Calculated properties

Compound, Space group, Functional, Result
BaIr₂B₂C, I4/mmm, r2SCAN, conventional cell volume (Z = 2) 164.8 Å³
ZrAl5C6, C2/m, SevenNet-l3i5 (machine-learned potential), unit cell volume 253.9 Å³; number of formula units Z 2
L1₁-ordered PtCu, -, PBEsol, conventional cell volume (hexagonal axes) 80.83 Å³; number of atoms in the cell 6; volume per atom 13.47 Å³
Y4Ir7Pb6, Im-3m, PET-MAD-S 1.6 (machine-learned potential), unit cell volume (Z = 2) 698.7 Å³
SrZnSn₂O₆, R3, PBEsol, "unit cell volume (hexagonal axes, Z = 3) 384.3 Å³"
CsBiS₂, R3m, PET-OMAD-S (machine-learned potential), "conventional cell volume (hexagonal axes, 12 atoms) 355.2 Å³"
CsCl2, I4/mmm, PBEsol, volume of the conventional unit cell (12 atoms) 451.3 Å³
La₂Ta₁₇, I4/mmm, r2SCAN, volume of the unit cell 751.6 Å³; number of atoms in the cell 38
TiO2, Pnma, PET-OMAD-S (machine-learned potential), unit cell volume (Z = 4) 197.9 Å³
Cs2SnCdI6, P4/m, SevenNet-0 (machine-learned potential), volume of the conventional unit cell (Z = 1) 464.9 Å³; volume per atom 46.49 Å³
Ta₃Pd, Cmmm, HSEsol, unit-cell volume 133.6 Å³; number of formula units Z 2; volume per atom 16.71 Å³
B2NP, Pmn21, GFN1-xTB (tight binding), cell volume V 70.50 Å³; number of formula units Z 2